DFT results

Calculations on Br1 Gd1 O1 (P4/nmm) with HSE06 yield a unit cell volume of 134.3 Å³ and a number of formula units Z of 2. Calculations on Au2 Ga2 Y1 (I4/mmm) with PET-MAD-S 1.6 (machine-learned potential) yield a unit cell volume of 195.7 Å³, a number of formula units Z of 2 and a volume per atom of 19.57 Å³.